Simulation summary

Formula	Functional	Remark	Result
PtSeTe/hafnium nitride chloride van der Waals heterostructure	r²SCAN+rVV10 with HSE06 band edges	this method failed a lab check: barrier for holes	ΔEv (HfNCl relative to PtSeTe) -2.68 eV
WSeTe/PtSTe van der Waals heterostructure	r²SCAN+rVV10 with HSE06 band edges	this method failed a lab check: barrier for holes	ΔEv (PtSTe relative to WSeTe) -0.235 eV